Calculated properties

## wurtzite cadmium monosulfide
SCAN results
volume of the conventional unit cell: 100.6 Å³
number of formula units Z: 2

## GeIn₂S₂Te₂ [Imm2]
PET-MAD-S 1.6 (machine-learned potential) results
volume of the conventional unit cell: 366.9 Å³
number of atoms in the cell: 14

## AuCd [P6̄m2]
DFT-PBEsol results
volume of the conventional unit cell (Z = 1): 36.58 Å³

## Cl₂O₂Se [Fdd2]
rev-vdW-DF2 results
volume of the conventional unit cell (Z = 8): 908.1 Å³